Calculated properties

Task: estimate the r2SCAN + spin-orbit coupling result for conduction electrons in ordered HgTe0.25Se0.5S0.25 [I-42m] (remark: The undoped crystal's own electrons and holes change the coefficient by 10 μV/K or more up to 10¹⁸ per cm³ at 300 K, up to 10¹⁹ at 600 K and up to 10¹⁹ at 900 K, and the second set's often at heavier doping and lower temperature too. Those values hang on the gap, and on giving electrons and holes the same relaxation time. r2SCAN usually makes a gap too narrow. HSE06 gives these bands a gap of 0.03 eV).
Answer: Seebeck coefficient at 900 K (doping 1e+18 per cm³) -47 μV/K, Seebeck coefficient at 900 K (doping 1e+19 per cm³) -66 μV/K and Seebeck coefficient at 900 K (doping 1e+20 per cm³) -67 μV/K